Simulation summary

- C$_2$CuN$_2$Se$_2$ (C2/m): r2SCAN+D3(BJ) unit cell volume (Z = 2) 247.6 Å³, volume per atom 17.68 Å³
- Mg$_3$CoO$_4$ (Cmmm): DFT-PBEsol unit cell volume (Z = 2) 148.4 Å³, volume per atom 9.278 Å³
- Ta$_2$NbVO$_{10}$ (Pm): PET-OMat-S (machine-learned potential) cell volume V 194.6 Å³, number of formula units Z 1, volume per atom 13.90 Å³
- Cu$_3$In$_9$Se$_{14}$ (P1): DFT-r2SCAN volume of the unit cell 735.0 Å³, number of formula units Z 1